Crystal & Space group & Functional & Result \\
\hline
YPtAuGa$_2$ intermetallic & P4/nmm & r²SCAN & unscreened plasma energy of free electrons 5.15 eV; least unscreened plasma energy over polarisations 3.26 eV; lowest plasmon 14.00 eV; plasmonic quality −ε1/ε2 at 633 nm 0.77; sunlight absorbed by an opaque piece 35 %; daylight through a 10 nm film 37 % \\
RhNb3Te6 & P6322 & r²SCAN & unscreened plasma energy of free electrons 1.08 eV; least unscreened plasma energy over polarisations 1.00 eV; lowest plasmon 19.15 eV; sunlight absorbed by an opaque piece 55 %; daylight through a 10 nm film 33 %; width of hyperbolic range 0.00 eV \\